Calculated properties

Ba₂SrAlSi₂ (Ibam) | r²SCAN | unit-cell volume (Z = 4): 782.2 Å³ | volume per atom: 32.59 Å³
Nb₂W₂VC₅ (P3m1) | r²SCAN | unit-cell volume (Z = 1): 106.4 Å³
WTiS₄ (Cm) | GFN1-xTB (tight binding) (remark: doubtful: it relaxed to a cell whose proportions differ from the given one's by over 8%) | unit-cell volume: 200.3 Å³ | number of formula units Z: 2
MnPtPd₂Co₄ (Pmmm) | MACE-MPA-0 (machine-learned potential) | unit-cell volume: 105.2 Å³ | number of formula units Z: 1
ZrSn2S5Se (P3m1) | BEEF-vdW (remark: doubtful: it relaxed to a cell whose proportions differ from the given one's by over 8%) | unit-cell volume: 232.0 Å³ | number of atoms in the cell: 9 | volume per atom: 25.77 Å³
CaCdIn₄Se₄S₄ (F4̄3m) | r²SCAN+rVV10 | unit-cell volume: 1431 Å³ | number of atoms in the cell: 56 | volume per atom: 25.56 Å³
Cs₂LiRhF₆ (P3̄m1) | optB88-vdW | unit-cell volume (Z = 1): 169.8 Å³
MgAu₅Al (P4/mmm) | OFR2 | unit-cell volume (Z = 1): 122.0 Å³
Ba₂SeTe (R3̄m) | GGA-PBEsol | unit-cell volume (hexagonal axes): 460.1 Å³ | number of formula units Z: 3 | volume per atom: 38.34 Å³
CsTl₂IrBr₈ (P2/m) | r²SCAN+rVV10 | unit-cell volume: 374.6 Å³ | number of atoms in the cell: 12 | volume per atom: 31.22 Å³
Ta₃WSi₂ (Fmm2) | r²SCAN | unit-cell volume: 374.4 Å³ | number of atoms in the cell: 24 | volume per atom: 15.60 Å³
CdI2-type GeI2 (P-3m1) | LAK | unit-cell volume (3 atoms): 116.8 Å³ | volume per atom: 38.94 Å³
MgZnSn₃O₈ (P6₃mc) | HSE | unit-cell volume (Z = 2): 314.6 Å³
LaVO₄ (P2₁/c) | LDA | unit-cell volume: 316.6 Å³ | number of atoms in the cell: 24 | volume per atom: 13.19 Å³
rhombohedral Ni3Se2 (R32) | GGA-PBEsol | unit-cell volume (hexagonal axes): 217.4 Å³ | number of atoms in the cell: 15
SrAgSBr (P4/nmm) | GGA-PBEsol | unit-cell volume (Z = 2): 198.2 Å³
TiCu₂Pt (P4/mmm) | PET-OMat-S (machine-learned potential) | unit-cell volume: 55.95 Å³ | number of atoms in the cell: 4
TaReSe4 (P-6m2) | PBE+D3(BJ) | unit-cell volume (6 atoms): 121.8 Å³
Ca2TaNO3 (Cmcm) | r²SCAN | unit-cell volume: 381.0 Å³ | number of atoms in the cell: 28
LiSbO₃ (C2/m) | HSE | unit-cell volume (Z = 4): 232.6 Å³ | volume per atom: 11.63 Å³
Hf₃N₂ (P3̄m1) | r²SCAN+rVV10 | unit-cell volume: 68.60 Å³ | number of formula units Z: 1
MnAs₂O₄ (P2₁/c) | r²SCAN+U | unit-cell volume: 435.7 Å³ | number of formula units Z: 4 | volume per atom: 15.56 Å³
CsRb₂CdF₅ (Immm) | r²SCAN | unit-cell volume (18 atoms): 377.1 Å³
Ba₂CuCl₄I₂ (I4/mmm) | MACE-MPA-0 (machine-learned potential) | unit-cell volume: 642.0 Å³ | number of formula units Z: 2